- Cd1 Hg1 Se3 Zn1 [Imm2]: PET-OMAD-S (machine-learned potential) cell volume V 315.5 Å³, number of atoms in the cell 12
- Ta2Ni3Si Laves phase: r2SCAN meta-GGA cell volume V (12 atoms) 154.0 Å³
- B2 S2 Ti3 Zr1 [P3m1]: r2SCAN-L cell volume V 112.9 Å³, number of atoms in the cell 8, volume per atom 14.12 Å³
- Co1 Nb1 Ta2 Zr2 [C2/m]: r2SCAN meta-GGA cell volume V (Z = 2) 223.5 Å³
- HfNb3Mo3Al [R3]: DFT (PBEsol) cell volume V (hexagonal axes, Z = 3) 401.9 Å³
- Ge3 Ni3 Pt1 Si1 [Pm]: DFT (PBEsol) cell volume V (Z = 1) 108.7 Å³
- delafossite LaCuO2 [R-3m]: SevenNet-0+D3(BJ) (machine-learned potential) cell volume V (hexagonal axes) 214.9 Å³, number of formula units Z 3
- Cs1 Sm1 Te2 [P63/mmc]: r2SCAN+rVV10 cell volume V 322.0 Å³, number of formula units Z 2, volume per atom 40.25 Å³